DFT-r2SCAN gives MgNi4Bi (space group F-43m) an interband ε2 (3 eV) of 13 and an interband ε2 (5 eV) of 9.3. r2SCAN+rVV10 predicts that La4IrS3 (space group I4/mmm) has an interband ε2 (3 eV) of 11 and an interband ε2 (5 eV) of 7.3. DFT-r2SCAN gives V5Mo4Re (space group P4/mmm) an interband ε2 (3 eV) of 24 and an interband ε2 (5 eV) of 16. DFT-r2SCAN predicts that TaP (space group P-6m2) has an interband ε2 (3 eV) of 15 and an interband ε2 (5 eV) of 13. DFT-r2SCAN gives Cu3SiO4 (space group I-42m) an interband ε2 (0.5 eV) of 11, an interband ε2 (0.75 eV) of 5.1, an interband ε2 (1 eV) of 2.2, an interband ε2 (1.25 eV) of 2.0 and an interband ε2 (1.5 eV) of 1.7. DFT-r2SCAN predicts that Sc3PdGa3Si2 (space group P-62m) has an interband ε2 (3 eV) of 19 and an interband ε2 (5 eV) of 9.1. DFT-r2SCAN gives PtAu2Zn (space group P4mm) an interband ε2 (0.5 eV) of 39, an interband ε2 (0.75 eV) of 37, an interband ε2 (1 eV) of 28, an interband ε2 (1.25 eV) of 25, an interband ε2 (1.5 eV) of 14 and an interband ε2 (2 eV) of 10. DFT-r2SCAN predicts that Ti2Rh5Al (space group Pbam) has an interband ε2 (0.5 eV) of 63, an interband ε2 (0.75 eV) of 42, an interband ε2 (1 eV) of 32, an interband ε2 (1.25 eV) of 28, an interband ε2 (1.5 eV) of 27 and an interband ε2 (2 eV) of 35. r2SCAN+rVV10 predicts that SrRuP (space group P4/nmm) has an interband ε2 (3 eV) of 7.6 and an interband ε2 (5 eV) of 5.8. DFT-r2SCAN predicts that YRh8P2 (space group C2/m) has an interband ε2 (0.5 eV) of 123, an interband ε2 (0.75 eV) of 88, an interband ε2 (1 eV) of 65, an interband ε2 (1.25 eV) of 49, an interband ε2 (1.5 eV) of 39 and an interband ε2 (2 eV) of 27. DFT-r2SCAN gives La4AgGa12 (space group Im-3m) an interband ε2 (0.5 eV) of 103, an interband ε2 (0.75 eV) of 73, an interband ε2 (1 eV) of 51, an interband ε2 (1.25 eV) of 40, an interband ε2 (1.5 eV) of 37 and an interband ε2 (2 eV) of 30. DFT-r2SCAN predicts that SrRh6SiBi3 (space group P-6m2) has an interband ε2 (0.5 eV) of 63, an interband ε2 (0.75 eV) of 36, an interband ε2 (1 eV) of 31, an interband ε2 (1.25 eV) of 33, an interband ε2 (1.5 eV) of 28 and an interband ε2 (2 eV) of 23. DFT-r2SCAN gives ErAuSn (space group P6_3mc) an interband ε2 (0.5 eV) of 0.59, an interband ε2 (0.75 eV) of 6.0, an interband ε2 (1 eV) of 15, an interband ε2 (1.25 eV) of 16, an interband ε2 (1.5 eV) of 14 and an interband ε2 (2 eV) of 29. DFT-r2SCAN gives Co8Pd (space group I4/mmm) an interband ε2 (3 eV) of 15 and an interband ε2 (5 eV) of 4.7. DFT-r2SCAN gives Ti2RhPt5 (space group Pbam) an interband ε2 (3 eV) of 30 and an interband ε2 (5 eV) of 7.1. DFT-r2SCAN gives Sc2RuPt (space group P4/mmm) an interband ε2 (3 eV) of 11 and an interband ε2 (5 eV) of 13.